DFT results

According to r²SCAN's bands fitted to HSE06's (with spin-orbit coupling), CaSn2N2 (R-3m) (temperature: 600, bands: hse06, carriers: holes, doping: 19) has a band gap used in the calculation (HSE06 with spin-orbit coupling) of 2.07 eV.
At the r²SCAN+rVV10 level, the (010) Sb3AsO6 surface (Pc) shows a surface energy per unit area of 0.5 J m-2.
According to r2SCAN, ReMnC (P63mc) has a shear modulus of 220 GPa and a modulus of elasticity in tension of 498 GPa.
At the r²SCAN with HSE06 band edges level, Ca_i in CaZr(SO4)3 (R3c) (remark: further charges may be stable) shows an ε(2+/+) − Ev of 4.38 eV and an Ec − ε(2+/+) of 1.52 eV.
At the r2SCAN level, Hf4Ir5Zn (P4/mmm) shows a Hf 5d electron count per atom (filled states) of 3.0, a centroid of the occupied Hf 5d PDOS (EF = 0) of -3.79 eV, an Ir 5d electron count per atom (filled states) of 8.0, a centroid of the occupied Ir 5d PDOS (EF = 0) of -3.48 eV, a Zn 3d electron count per atom (filled states) of 10 and a centroid of the occupied Zn 3d PDOS (EF = 0) of -7.73 eV.
At the PBEsol level, TiSiC2 (P-4m2) shows a lowest Γ-point phonon frequency excluding acoustic modes (imaginary reported as negative) of 255.5 cm^-1, a lattice thermal conductivity (κxx + κyy + κzz)/3 at 300 K of 80.45 W m-1 K-1, an in-plane (⊥ c) lattice thermal conductivity at 300 K of 96.34 W m-1 K-1, a lattice thermal conductivity κL along c at 300 K of 48.65 W m-1 K-1 and an orientation-averaged phonon thermal conductivity at 300 K for isotopically pure material of 87.20 W m-1 K-1.
At the r²SCAN+rVV10 level, UHSBr (R3m) shows a U spin moment magnitude (with SOC) of 1.51 Bohr magnetons and a total spin moment M_spin with spin–orbit coupling (SOC) of 1.88 μB per formula unit.
At the r²SCAN+U level, Fe6OF11 (Amm2) shows a bulk modulus K of 115 GPa.
According to r2SCAN, magnesium gallate (R3m) (remark: signs depend on the cell's orientation) has an EO coefficient r33 of -0.80 pm/V, an EO coefficient r22 of -0.70 pm/V, an EO coefficient r51 of 0.43 pm/V and an EO coefficient r13 of 0.19 pm/V.
According to r²SCAN+U, Ba2PuAmO6 (Immm) has an onset of opposite-spin states below the top of the valence band of 1.81 eV and an opposite-spin conduction band edge above the CBM of 1.51 eV.
According to r²SCAN with HSE06 band edges, a-ZrO2 covered by crystalline Ta3ScN4, with 4.5 interfacial O atoms per nm² (remark: a learned potential made the glass; doubtful) has a p-type SBH of 3.645 eV.
According to r2SCAN, Y5Rh4Ge10 (P4/mbm) has a formation energy of -0.9 eV per atom.
According to r²SCAN + spin-orbit coupling, gallium telluride (R3m) (remark: The undoped crystal's own electrons and holes change the coefficient by 10 μV/K or more up to 10¹⁸ per cm³ at 600 K and up to 10¹⁹ at 900 K, and the second set's often at heavier doping and lower temperature too. Those values hang on the gap, and on giving electrons and holes the same relaxation time. r2SCAN usually makes a gap too narrow. HSE06 gives these bands a gap of 0.87 eV) has an intrinsic Seebeck coefficient along the a axis at 300 K of -503 uV/K, an intrinsic Seebeck coefficient along the a axis at 600 K of -337 uV/K, an intrinsic Seebeck coefficient along the a axis at 900 K of -274 uV/K, an intrinsic Scc(300 K) of 447 uV/K, an intrinsic Scc(600 K) of 231 uV/K and an intrinsic Scc(900 K) of 171 uV/K.
At the r2SCAN level, cobalt monoboride (Pnma) shows a root-mean-square displacement of Co along one axis at 298 K of 0.054 Å and a root-mean-square displacement of B along one axis at 298 K of 0.063 Å.
According to r2SCAN, K2Na5F (P-3m1) has a ρ(300 K) for 8 nm × 8 nm wire from r2SCAN of 15.2 μΩ cm.
At the r2SCAN level, 121Sb Mössbauer spectroscopy of Cu4SnSb (F-43m) shows a δIS (Sb, rel. to InSb) of -3.56 mm/s and a signed quadrupole coupling constant (QCC) of Sb of 0.00 mm/s.
According to r2SCAN, Zr2Ti3Bi2 (C2/m) has a dNN(Ti–Bi) of 2.84 Å and a dNN(Zr–Ti) of 3.02 Å.
At the r²SCAN+rVV10 level, K3Bi2MnSe6 (C2/m) shows a Mn spin moment magnitude (with SOC) of 3.96 Bohr magnetons and a total spin moment M_spin with spin–orbit coupling (SOC) of 4.00 μB per formula unit.
According to r²SCAN+D3(BJ), InGa2Te3 (Cm) has a me* of 0.22 mₑ.
At the r²SCAN+rVV10 shifted to the HSE06 gap level, RePCl9 (P-1) shows a refractive index n at 23° from [100] (λ = 589 nm) of 1.97, a refractive index at 28° from [001] at a wavelength of 589 nm of 1.99 and a refractive index at 589 nm in a direction 24° from the b axis of 2.03.
According to HSE12, Ag3AuIn8 (Ibam) has an electronic density of states near the Fermi level (within about 0.4 eV) of 0.301 states/eV per atom.
According to vdW-DF3-opt1, MgZrIrAl (F-43m) has a cell volume per atom of 16 A^3/atom.
At the r2SCAN level, HfTiSnO6 (P42nm) (at 600 K) shows a frequency below which phonons contribute 50% of κL of 71 cm^-1 and a frequency below which phonons contribute 90% of κL of 232 cm^-1.
At the r2SCAN level, indium(III) selenide (Cc) (remark: signs depend on the cell's orientation) shows a SHG coefficient d33 of 103 pm/V, a SHG coefficient d12 of 49.5 pm/V, a SHG coefficient d32 of -37.0 pm/V, a SHG coefficient d11 of -28.6 pm/V, a SHG coefficient d31 of -26.1 pm/V and a SHG coefficient d13 of 4.89 pm/V.
At the r²SCAN+rVV10 level, a MoSi2-type OsAl2(101)/zircon-type HfSiO4(101) junction shows an ideal work of separation of 2.38 J m-2, a shortest interfacial contact distance of 1.80 Å and an interface dipole (ID) of 1.87 eV.
At the r2SCAN level, Mg6In5 (Cmmm) shows an imaginary dielectric function ε2 (interband only) at 0.5 eV of 90, an imaginary dielectric function ε2 (interband only) at 0.75 eV of 62, an imaginary dielectric function ε2 (interband only) at 1 eV of 42, an imaginary dielectric function ε2 (interband only) at 1.25 eV of 49, an imaginary dielectric function ε2 (interband only) at 1.5 eV of 39 and an imaginary dielectric function ε2 (interband only) at 2 eV of 26.
At the r2SCAN level, Mn3Fe (I4/mmm) (remark: metallic, and in good metals electrons carry most of the heat) shows a bulk-to-shear modulus ratio of 1.43, a compressional wave velocity of 5.34 km/s, a transverse elastic wave velocity vt of 3.21 km/s, an average sound velocity of 3.55 km/s, a characteristic Debye temperature Θ of 446 K and a minimum lattice contribution to the thermal conductivity of 1.2 W m-1 K-1.
According to r²SCAN+rVV10 with HSE06 band edges, interstitial H in Ba4O3 (P-43m) (in the growth that favours it most) has a defect formation energy at the valence band maximum (q = 0) of 0.43 eV and a defect formation energy at the valence band maximum (q = -1) of 0.76 eV.
At the r2SCAN level, Ca2LaSiN (P4/mmm) shows an ωp of 0.77 eV, an rms electron group velocity at EF of 4.80 ×10⁵ m/s, a ρ0λ product of 424 ×10⁻¹⁶ Ω m², a minimum plasma energy ħω_p of 0.40 eV, a max. plasma freq. of 0.89 eV and a ρλ product along the best axis of 323 ×10⁻¹⁶ Ω m².
At the r²SCAN + spin-orbit coupling level, electrons in MgC2 (P42/mnm) shows a (S²σ/τ)_max at T = 300 K of 3.5 ×10¹⁰ W/(m K² s), a (S²σ/τ)_max at T = 600 K of 9.8 ×10¹⁰ W/(m K² s) and a (S²σ/τ)_max at T = 900 K of 18 ×10¹⁰ W/(m K² s).
According to r²SCAN+rVV10 with HSE06 band edges, monolayer CdCl2 stacked on monolayer HfSSe has a conduction band step from HfSSe to CdCl2 of 1.27 eV.
At the r2SCAN level, CaNb6Ga (I4/mmm) shows a formation energy of -0.1 eV per atom.